When CsGaTe2 in C2/c is calculated with HSE, the theoretical band gap Eg is 2.3 eV.
We ran GLLB-SC on Bi2Te3 (bismuth telluride) in R-3m and found that its theoretical band gap Eg is 0.6 eV. Experimentally, it has a band gap of 0.13 eV (tetradymite-type, 300 K).
We ran GGA-PBEsol on CdAs2O6 in P-31m and found that its theoretical band gap Eg is 2.0 eV.
When GeOF2 in C2/c is calculated with HSE, the theoretical band gap Eg is 4.6 eV.